First-principles data

AgH3F6 (P-1)
functional: r²SCAN+rVV10
formation enthalpy: -1.45 eV atom⁻¹

Ca2MgO3 (P-3m1), Ca vacancy defect (VCa), in the growth that favours it most
functional: r²SCAN with HSE06 band edges
formation energy E_f of the defect with charge +2 for a Fermi level at the top of the valence band: 3.05 eV
formation energy E_f of the defect with charge -1 for a Fermi level at the top of the valence band: 4.00 eV
formation energy E_f of the defect with charge -2 for a Fermi level at the top of the valence band: 5.55 eV

double perovskite Ba2MgUO6
functional: DFT-r2SCAN
cell volume per atom: 14.8 Å^3/atom

HfV2Rh9 (P-3m1)
functional: optPBE-vdW
formation enthalpy: -0.50 eV atom⁻¹